formula, space group, case, theory, magnetic moment per atom [μB/atom]
NiPt₂CoFe₂, "P4mm, tetragonal", "(110) slab, 7.5 Å slab", PBEsol, 1.51